Simulation summary

* Tm2Ta3Ge4 (No. 14): DFT (r2SCAN) (remark: 4f moments left out) net magnetic moment per f.u. 0.00 μB
* Pt5InP (P4/mmm): r2SCAN+rVV10 net magnetic moment 0.00 μB per formula unit